Calculated properties

Crystal & Space group & Theory & Remark & Result \\
\hline
Li4H4SeSO10 & P1 & PBEsol & - & cell volume (20 atoms) 215.1 Å³ \\
LiBiMnF6 & P-31c & r²SCAN+U & - & cell volume (18 atoms) 241.9 Å³ \\
Na3Pb2PaTe6 & C2/m & r²SCAN+rVV10 & - & cell volume (Z = 2) 784.1 Å³; volume per atom 32.67 Å³ \\
Be2ZnCu3 & P-3m1 & LDA & - & cell volume 60.69 Å³; number of atoms in the cell 6; volume per atom 10.11 Å³ \\
Ca4AsBiO & I4mm & r2SCAN & - & cell volume (Z = 2) 347.8 Å³ \\
Fe & I4/mmm & MEAM (force field) & - & cell volume (2 atoms) 23.37 Å³ \\
Sr2BiTaO6 & P4/mmm & PBE & - & cell volume (10 atoms) 156.4 Å³ \\
L10 TiHg & P4/mmm & LDA & - & cell volume 34.54 Å³; number of atoms in the cell 2 \\
Lu2In3P5 & R-3m & r²SCAN+rVV10 & - & cell volume (hexagonal axes) 624.9 Å³; number of formula units Z 3 \\
Si5C3 & P-4m2 & r2SCAN & - & cell volume 106.8 Å³; number of formula units Z 1 \\
CuSbTe2 & Pmn21 & PBE+D3(BJ) & - & cell volume (Z = 2) 194.1 Å³ \\
Er3FeGe3 & Cmcm & r2SCAN & - & cell volume 571.5 Å³; number of formula units Z 4 \\
ordered Mg0.25Zn0.75O & Pm & r2SCAN & - & cell volume 94.45 Å³; number of atoms in the cell 8 \\
SrNp2F11 & Ibam & r²SCAN+U & - & cell volume 1012 Å³; number of atoms in the cell 56 \\
Ga2GeO & Fdd2 & PBEsol & - & cell volume 543.2 Å³; number of atoms in the cell 32 \\
WAs2 & C2/m & r2SCAN & - & cell volume (12 atoms) 204.1 Å³ \\
FeB-type ZrSi & - & PET-OMat-S (machine-learned potential) & - & cell volume (Z = 4) 141.7 Å³ \\
Sc4TiVPt6 & C2/m & PET-OMat-S (machine-learned potential) & - & cell volume 410.7 Å³; number of formula units Z 2; volume per atom 17.11 Å³ \\
CuGaSn2O6 & R3 & BEEF-vdW & - & cell volume (hexagonal axes) 359.2 Å³; number of formula units Z 3 \\
beta-brass (CuZn) & Pm-3m & PBEsol & - & cell volume (2 atoms) 24.72 Å³ \\
Tl3CuNb2Se12 & P21/c & PBE & it relaxed far from the starting structure & cell volume 2101 Å³; number of formula units Z 4 \\
RhCo3 & P-6m2 & PBE & - & cell volume (Z = 1) 47.98 Å³; volume per atom 11.99 Å³ \\
GdNi2Ge2 & I4/mmm & PET-OMat-S (machine-learned potential) & - & cell volume 164.5 Å³; number of atoms in the cell 10 \\
Pu2TaRh9 & P-3m1 & r2SCAN & - & cell volume 182.7 Å³; number of formula units Z 1 \\
SnGe3S4 & Pm & optB88-vdW & - & cell volume 185.7 Å³; number of formula units Z 1 \\
Rh2MoO6 & P-31m & r2SCAN & - & cell volume 93.33 Å³; number of atoms in the cell 9 \\
ZnHfN2 & R-3m & AM05 & - & cell volume (hexagonal axes, Z = 3) 162.6 Å³; volume per atom 13.55 Å³ \\
ordered Hg0.25Zn0.75Se0.75Te0.25 & P3m1 & PET-OMat-S (machine-learned potential) & - & cell volume (8 atoms) 213.3 Å³; volume per atom 26.66 Å³ \\
Mg2CdHgTe4 & Cm & PET-OMat-S (machine-learned potential) & - & cell volume 568.3 Å³; number of formula units Z 2 \\
CrN & P-3m1 & r2SCAN & - & cell volume (Z = 5) 102.1 Å³ \\
TaNiGe2 & I4/mmm & PBEsol & - & cell volume (8 atoms) 116.5 Å³; volume per atom 14.56 Å³ \\
Li2Mn3NbO8 & Cc & PBE+U & - & cell volume (Z = 4) 613.2 Å³ \\